First-principles data

CuSnAs (P63mc) by LAK (remark: doubtful: it includes the strain energy of another functional's geometry) -> ΔE_f 0.15 eV per atom
C8H18Cl4N2O4Pt (P21/c) by r2SCAN+rVV10 -> SOC-corrected cohesive energy 4.19 eV per atom